Simulation summary

At the r²SCAN level, tetragonal In6HfLa (P4/mmm) shows a density of states at the Fermi level with spin-orbit coupling of 0.39 per eV per atom.
At the r²SCAN level, trigonal PtRh2Mg6 (P-3m1) shows a density of states at the Fermi level with spin-orbit coupling of 0.23 per eV per atom and an E_coh (SOC) of 3.35 eV atom⁻¹.